Calculated properties

We ran SOGGA on Ge$_{5}$SSe$_{3}$Te in I4mm, no. 107 and found that its ΔH$_{f}$ is -0.20 eV/atom.